Hg₃Se₂Te [P3m1, trigonal] / Stillinger-Weber (force field) / volume of the conventional unit cell: 179.5 Å³ / number of formula units Z: 1